DFT results

[r2SCAN] PdZrWSe6, neutral Se vacancy (site 2 of 6) in a sheet, 27-atom cell: vertical height h between the lowest and highest atoms = 4.151 Å, mean outward displacement of first-shell atoms from the defect site = 0.234 Å, maximum host-atom displacement Δr_max = 1.081 Å